Calculated properties

CoPt2Al4 (R-3m) by vdW-DF3-opt1 => density of states within about 0.2 eV of the Fermi level 0.185 states/eV per atom
HfZr5C6 (C2/m) by r2SCAN meta-GGA => energy of formation -1.01 eV/atom
LiFeSi2O6 pyroxene (P21/c) by r2SCAN+U => vibrational free energy (50 K) 90 meV/atom, vibrational free energy (100 K) 89 meV/atom, vibrational free energy (200 K) 83 meV/atom, vibrational free energy (298 K) 71 meV/atom, vibrational free energy (600 K) 4 meV/atom, vibrational free energy (1000 K) -138 meV/atom
CrVO3 (R-3) by r2SCAN+U => shear modulus 109 GPa, Young's modulus 281 GPa
TlSb3S5 (P21/c) by r2SCAN+rVV10 => energy of formation -0.36 eV/atom
LaCu3Ru4O12 (Im-3) by r2SCAN meta-GGA => bulk modulus 234 GPa
Ag2CdSnSeS3 (Cm) by r2SCAN+rVV10 => bulk over shear modulus 4.51, longitudinal sound speed 3.79 km/s, transverse sound speed 1.57 km/s, mean sound speed 1.78 km/s, Debye temperature 181 K, minimum lattice thermal conductivity 0.45 W/(m K)
RbSc3F10 (Pmma) by r2SCAN meta-GGA (remark: has imaginary modes) => most imaginary phonon frequency -18 cm-1, highest phonon frequency 654 cm-1, highest longitudinal phonon frequency at gamma 649 cm-1
CaAl2Si2-type BaMg2As2 (P-3m1), interstitial As by r2SCAN+rVV10 with HSE06 band edges (remark: further charges may be stable) => unpaired electrons (charge +3) 0.00, unpaired electrons (charge +2) 1, unpaired electrons (charge +1) 0.00, unpaired electrons (charge 0) 1, unpaired electrons (charge -1) 0.00
SrSnOSe (Pnma) by HSE06 hybrid DFT => computed layer band gap 2.85 eV
Y2Ir4CuGe3 (P-4m2) by r2SCAN meta-GGA => colour CIELAB (L*) 77, colour CIELAB (a*) 5, colour CIELAB (b*) 2, colour CIELAB (C*) 6
trigonal Ta2C(01-11)/hexagonal K3As(0001) interface by r2SCAN+rVV10 => shortest distance across 2.56 Å, interface dipole 2.89 eV